formula  space group  method  cell volume V (8 atoms) [Å³]  volume per atom [Å³]
ordered Cd0.5Hg0.25Zn0.25S  Pmm2, #25  Stillinger-Weber (force field)  188.4  23.55